r²SCAN gives MgTiCu4Zn2 (P4/mmm, no. 123) a shear modulus μ of 46.1 GPa, an elastic modulus (E) of 122 GPa, a lateral contraction ratio ν of 0.33, a mass per unit volume of 7.10 g/cm^3, an inverse volume compressibility of 118 GPa and a universal elastic anisotropy (A_U) of 4.4.

PBEsol predicts that GaGeSb (R-3m, no. 166) (remark: metallic, and in good metals electrons carry most of the heat; the lattice part leaves out scattering by electrons, so may be too high) has a lowest optical phonon frequency at Γ (imaginary shown as negative) of 38.49 1/cm, an average lattice thermal conductivity at 300 K of 16.73 W m⁻¹ K⁻¹, an in-plane (⊥ c) lattice thermal conductivity at 300 K of 17.26 W m⁻¹ K⁻¹, a c-axis κ_lat at 300 K of 15.66 W m⁻¹ K⁻¹ and an average κ_L at 300 K (isotopically pure) of 17.29 W m⁻¹ K⁻¹.